First-principles data

r2SCAN run on Mo5 W3 [No. 65] finished: energy above hull = 2 meV/atom, cohesive energy = 6.51 eV/atom, states at Fermi level = 0.46 per eV per atom, unenhanced Sommerfeld coefficient = 8.72 mJ/(mol K²), density = 13.6 g/cm³, formation energy with spin-orbit coupling = 0.002 eV/atom
r2SCAN run on As2 Mo1 S1 [No. 12] finished: energy above hull = 62 meV/atom, cohesive energy = 3.99 eV/atom, states at Fermi level = 0.18 per eV per atom, unenhanced Sommerfeld coefficient = 1.72 mJ/(mol K²), density = 5.73 g/cm³
r2SCAN run on Ge4 Ir3 Rh1 Y2 [No. 115] finished: energy above hull = 11 meV/atom, cohesive energy = 5.92 eV/atom, states at Fermi level = 0.47 per eV per atom, unenhanced Sommerfeld coefficient = 11.0 mJ/(mol K²), density = 10.77 g/cm³, formation energy with spin-orbit coupling = -0.856 eV/atom
r2SCAN run on Al4 Au3 Ca2 Pd1 [No. 115] finished: energy above hull = 34 meV/atom, cohesive energy = 4.02 eV/atom, states at Fermi level = 0.45 per eV per atom, unenhanced Sommerfeld coefficient = 10.6 mJ/(mol K²), density = 7.44 g/cm³, formation energy with spin-orbit coupling = -0.754 eV/atom